{"formula": "CuGaTe2 (chalcopyrite, I-42d, 16 atoms per cell)", "source": "experimental", "conventional cell volume [Å³]": 431.7}
{"formula": "Zn(OH)2 (β (high pressure form), CdI2 type, P-3m1, Z = 1)", "source": "experimental", "conventional cell volume [Å³]": 41.65}